Calculated properties

Formula  Space group  Functional  Result
BaCa3Pd  I4mm  r²SCAN  heat of formation -0.3 eV/atom
La2ZnVO6  P21/c  r2SCAN+U  La-projected ⟨ωph⟩ 126 cm-1; Zn-projected ⟨ωph⟩ 181 cm-1; V-projected ⟨ωph⟩ 314 cm-1; O-projected ⟨ωph⟩ 381 cm-1